Calculated properties

PET-MAD-S 1.6 (machine-learned potential) gives tetragonal Sr₂GeTe₂F₂ (space group No. 115) a unit cell volume of 183.0 Å³ and a number of atoms in the cell of 7.